Computed values

* orthorhombic As3Ga7N3Sb (Imm2, orthorhombic): DFT-r2SCAN unit-cell volume (Z = 2) 502.3 Å³
* triclinic Na3S4Se2Y3 (P-1, triclinic): SevenNet-0 (machine-learned potential) unit-cell volume (12 atoms) 289.1 Å³
* ordered Hf0.5Zr0.5O2 (Pmmm, orthorhombic): SevenNet-0 (machine-learned potential) unit-cell volume (12 atoms) 156.4 Å³
* trigonal CoCuGe2Hf2 (P3m1, trigonal): DFT-r2SCAN unit-cell volume 93.90 Å³, number of formula units Z 1
* monoclinic Bi2Se2Te (Pm, monoclinic): HSE06+D3(BJ) unit-cell volume (Z = 2) 290.1 Å³
* tetragonal Ba2CrFO3 (P4/nmm, tetragonal): PET-OMat-S (machine-learned potential) unit-cell volume (Z = 2) 228.7 Å³
* Hf3Si3N8 (R-3m): MACE-MPA-0 (machine-learned potential) unit-cell volume (hexagonal axes) 460.0 Å³, number of atoms in the cell 42
* hexagonal CuSc6SeTe (P-6, hexagonal): DFT-PBEsol unit-cell volume 181.4 Å³, number of formula units Z 1
* hexagonal BGaN2 (P-6m2, hexagonal): HSE06+D3 unit-cell volume (Z = 1) 53.40 Å³, volume per atom 13.35 Å³
* cubic B6Gd (Pm-3m, cubic): r²SCAN0 unit-cell volume (7 atoms) 68.39 Å³
* hexagonal C3V2W (P63/mmc, hexagonal): DFT-PBEsol unit-cell volume (Z = 2) 112.3 Å³, volume per atom 9.360 Å³
* rock-salt AlAs (Fm-3m): DFT-r2SCAN unit-cell volume (Z = 4) 145.6 Å³
* tetragonal BaMoSe4 (I41/a, tetragonal): DFT-PBEsol unit-cell volume (24 atoms) 737.6 Å³
* monoclinic AuKMgSe2 (P2/c, monoclinic): r²SCAN+D3(BJ)+SOC unit-cell volume 266.5 Å³, number of formula units Z 2, volume per atom 26.65 Å³
* trigonal B14C6Mg3N8 (P-3, trigonal): DFT-r2SCAN unit-cell volume 293.6 Å³, number of formula units Z 1
* zeta-C3Ta4 (R-3m, rhombohedral): r²SCAN+rVV10 unit-cell volume (hexagonal axes, 21 atoms) 256.3 Å³
* LiInI4 (P21/c): r²SCAN+rVV10 unit-cell volume (Z = 4) 907.0 Å³
* triclinic ordered Hf0.5Ti0.5SnSe4 (P-1, triclinic): rVV10 unit-cell volume (12 atoms) 315.0 Å³, volume per atom 26.25 Å³
* monoclinic AlB2BiO6 (C2, monoclinic): SevenNet-l3i5 (machine-learned potential) (remark: doubtful: it relaxed to a cell whose proportions differ from the given one's by over 8%) unit-cell volume 303.7 Å³, number of atoms in the cell 20, volume per atom 15.19 Å³
* Zn (Fm-3m): DFT-PBEsol unit-cell volume (4 atoms) 56.71 Å³
* tetragonal Cd3MgTe4 (I-42m, tetragonal): DFT-PBEsol unit-cell volume 544.0 Å³, number of formula units Z 2, volume per atom 34.00 Å³
* BaSrAgAuO4 (P-1): DFT-r2SCAN unit-cell volume 134.0 Å³, number of atoms in the cell 8, volume per atom 16.75 Å³
* tetragonal AlPS4 (P-42c, tetragonal): r²SCAN+rVV10 unit-cell volume (Z = 2) 288.1 Å³, volume per atom 24.01 Å³
* tetragonal CuNb2O6 (P42/mnm, tetragonal): r²SCAN+rVV10 unit-cell volume 203.0 Å³, number of atoms in the cell 18, volume per atom 11.28 Å³